| formula | space group | functional | result |
|---|---|---|---|
| K2HoYTe4 | P2/m | r2SCAN+rVV10 | unit cell volume 277.8 Å³; number of formula units Z 1; volume per atom 34.73 Å³ |
| MgCd3Pd6Si2 | R3m | PBEsol | unit cell volume (hexagonal axes) 575.6 Å³; number of formula units Z 3; volume per atom 15.99 Å³ |
| orthorhombic NaCoPd2Si2 | #44 | PBE | unit cell volume 373.9 Å³; number of atoms in the cell 24 |
| tetragonal CoPt4 | #87 | r²SCAN | unit cell volume (Z = 2) 146.7 Å³ |